Q: What does r²SCAN give for Cu₃LiNa₂N₂ (space group C2/m, monoclinic)?
A: The enthalpy of formation is -0.14 eV/atom.

Q: What does r²SCAN give for GaYTeO₆ (space group P3̄1c, trigonal)?
A: The enthalpy of formation is -2.25 eV/atom.

Task: estimate the r²SCAN result for SnHfBa₂O₆ (space group Fm3̄m, cubic).
Answer: enthalpy of formation -3.08 eV/atom

Task: estimate the r²SCAN result for CsGaSi2O6 (space group C2221).
Answer: enthalpy of formation -2.70 eV/atom

Task: estimate the r²SCAN result for NaZnPO4 (space group P21/c).
Answer: enthalpy of formation -2.23 eV/atom

Task: estimate the r²SCAN result for Zr₂LiS₄ (space group P2/m, monoclinic).
Answer: enthalpy of formation -1.79 eV/atom

Task: estimate the GGA-PBEsol result for CaRaSb (space group I4/mmm, tetragonal).
Answer: enthalpy of formation -0.88 eV/atom

Task: estimate the vdW-DF3-opt2 result for YOBr (space group P4/nmm).
Answer: enthalpy of formation -3.10 eV/atom

Task: estimate the r²SCAN result for BeCo₂YSi (space group P4/mmm, tetragonal).
Answer: enthalpy of formation -0.43 eV/atom

Task: estimate the GGA-PBEsol result for CaMgO₂ (space group R3̄m, rhombohedral).
Answer: enthalpy of formation -2.87 eV/atom

Task: estimate the r²SCAN result for RbCsTe (space group F4̄3m, cubic).
Answer: enthalpy of formation -1.21 eV/atom

Q: What does r²SCAN+rVV10 give for LiSH (space group R3m, rhombohedral)?
A: The enthalpy of formation is -0.81 eV/atom.
Experiment gives LiSH (phase not stated) a formation enthalpy of -60.1 kcal/mol, or -0.869 eV/atom (298 K).